DFT results

RbPrSe₂(101̄1)/InP(110) interface, lattice match 3 / r²SCAN+rVV10 / ideal work of separation: 0.442 J/m² / shortest interatomic distance across the interface: 2.63 Å / dipole-induced potential shift at the interface: -1.50 eV
Ccce AuSn4(001) on C2/m Sr2Ru3O10(100) / r²SCAN+rVV10 / ideal work of separation: 1.84 J/m² / shortest interatomic distance across the interface: 2.04 Å / ΔΦ (AuSn₄ relative to Sr₂Ru₃O₁₀): 0.27 eV
FePt(001)/PbSe(100) interface / r²SCAN+rVV10 (remark: this method failed a lab check: work of separation) / ideal work of separation: 1.98 J/m²
Fd-3m Si(111) on P3221 CaIr2P2(0001) / r²SCAN+rVV10 / ideal work of separation: 2.89 J/m² / shortest interatomic distance across the interface: 2.28 Å
PbZrO₃(011)/CsH(111) interface / r²SCAN+rVV10 / ideal work of separation: 0.78 J/m² / shortest interatomic distance across the interface: 1.96 Å / dipole-induced potential shift at the interface: 2.98 eV
Li₂O(111)/TaBO₄(100) interface / r²SCAN+rVV10 / ideal work of separation: 1.63 J/m² / shortest interatomic distance across the interface: 1.74 Å / dipole-induced potential shift at the interface: -4.97 eV
LaYO₃(100)/InP(110) interface / r²SCAN+rVV10 / ideal work of separation: 1.37 J/m² / shortest interatomic distance across the interface: 2.12 Å / dipole-induced potential shift at the interface: -0.85 eV
InGaN₂(100) [wurtzite (11-20)]/ZnSe(100) interface / r²SCAN+rVV10 / ideal work of separation: 1.54 J/m² / shortest interatomic distance across the interface: 1.92 Å / dipole-induced potential shift at the interface: -0.07 eV
P63mc GaN(11-20) on P2/c YTaO4(001) / r²SCAN+rVV10 / ideal work of separation: 2.53 J/m² / shortest interatomic distance across the interface: 1.87 Å / dipole-induced potential shift at the interface: -0.560 eV
Fd-3m Y2Ti2O7(100) on P21/m Zn3Mo2O9(10-2) / r²SCAN+rVV10 / ideal work of separation: 0.995 J/m² / shortest interatomic distance across the interface: 1.86 Å / dipole-induced potential shift at the interface: -0.0522 eV
LaMg(100)/MgSiAs₂(101) interface / r²SCAN+rVV10 (remark: this method failed a lab check: work of separation) / ideal work of separation: 2.22 J/m²
SrHfO₃(010)/SiGe(110) interface, lattice match 2 / r²SCAN+rVV10 / ideal work of separation: 1.35 J/m² / shortest interatomic distance across the interface: 1.71 Å / dipole-induced potential shift at the interface: -1.68 eV
LiPb(011̄2)/VTc(110) interface / r²SCAN+rVV10 / ideal work of separation: 2.50 J/m² / shortest interatomic distance across the interface: 2.78 Å / ΔΦ (LiPb relative to VTc): -1.06 eV
FeNi₃(110)/CaO(100) interface, lattice match 2 / r²SCAN+rVV10 (remark: this method failed a lab check: work of separation) / ideal work of separation: 1.89 J/m²
C2/m CuAl(001) on Fm-3m VN(100) / r²SCAN+rVV10 / ideal work of separation: 2.29 J/m² / shortest interatomic distance across the interface: 1.93 Å / ΔΦ (CuAl relative to VN): 0.279 eV
P63/mmc Hf3Al3C5(0001) on R-3m CuInO2(11-20) / r²SCAN+rVV10 (remark: this method failed a lab check: work of separation) / ideal work of separation: 2.95 J/m²